We ran r2SCAN+rVV10 on Bi6IrRh (P-1, triclinic) and found that its resistivity times mean free path along worst axis is 32.5 ×10⁻¹⁶ Ω m².
We ran r2SCAN meta-GGA on AlGaAg2 (Pmm2, orthorhombic) and found that its resistivity times mean free path along worst axis is 13.5 ×10⁻¹⁶ Ω m².
When Ag5PtPd2 (Immm, orthorhombic) is calculated with r2SCAN meta-GGA, the resistivity times mean free path along worst axis is 18.4 ×10⁻¹⁶ Ω m².
When AlNb3B4 (Pmmm, orthorhombic) is calculated with r2SCAN meta-GGA, the resistivity times mean free path along worst axis is 25.3 ×10⁻¹⁶ Ω m².